Computed values

Q: What does r2SCAN+rVV10 give for lead(II) selenide (space group P63/mmc, No. 194)?
A: The unit cell volume (4 atoms) is 141.5 Å³.

Q: What does PBEsol give for MnAu (space group C2/m)?
A: The unit cell volume is 62.44 Å³ and the number of atoms in the cell is 4.

Q: What does PBEsol give for Zr2NiSi (space group P21/m, No. 11)?
A: The unit-cell volume (Z = 2) is 136.3 Å³ and the volume per atom is 17.03 Å³.

Q: What does r2SCAN give for Cs2CdSnTe4 (space group I-42m, No. 121)?
A: The unit cell volume is 650.0 Å³ and the number of atoms in the cell is 16.

Q: What does rev-vdW-DF2 give for Hf2Ge (space group I4/mcm, No. 140)?
A: The volume of the conventional unit cell (12 atoms) is 232.2 Å³.

Task: estimate the r2SCAN+D3(BJ) result for beryllium selenide (space group P-3m1, No. 164).
Answer: volume of the unit cell 73.06 Å³ and number of atoms in the cell 4

Task: estimate the rev-vdW-DF2 result for ScGe2InTe5 (space group P3m1, No. 156).
Answer: unit-cell volume 261.1 Å³ and number of atoms in the cell 9

Q: What does r2SCAN give for Zr3W3Ge2Si (space group P-62m)?
A: The volume of the conventional unit cell (Z = 1) is 154.2 Å³.